First-principles data

[r2SCAN] Y2AsP [R-3m, #166] (remark: metallic, and in good metals electrons carry most of the heat): B/G ratio = 1.41, longitudinal wave velocity = 5.80 km/s, transverse acoustic velocity = 3.50 km/s, mean sound velocity vm = 3.87 km/s, T_Debye = 400 K, minimum lattice thermal conductivity = 0.86 W m⁻¹ K⁻¹
[r2SCAN] lutetium bismuth selenide Lu3BiSe2 [P-3m1, #164]: average volume per atom = 24 Å³ per atom
[r2SCAN+rVV10] MgHgTe2 [R3m]: density of states effective mass for electrons = 0.072 m_e, Nc at 300 K = 4.8e+17 cm^-3, energy distance from the lowest conduction band to the next = 2.06 eV, effective mass of holes = 0.55 m_e, density-of-states mass md* for holes = 1.3 m_e, effective valence band density of states (300 K) = 3.6e+19 cm^-3
[r2SCAN+D4] Si2Se [Cmcm]: sliding barrier ΔE_slide = 4.36 meV/Å²